Simulation summary

r2SCAN and HSE06 predicts that Nb3Ba7O15 (No. 1) has a strongest infrared line of 521 cm-1, a strongest infrared line's intensity of 1584 km/mol, a total infrared intensity of 22388 km/mol and a highest polar longitudinal frequency of 800 cm-1.
r²SCAN predicts that tetragonal LaVO4 (I41/amd) has a strongest infrared line of 773 cm-1, a strongest infrared line's intensity of 2849 km/mol, a total infrared intensity of 6019 km/mol and a highest polar longitudinal frequency of 942 cm-1.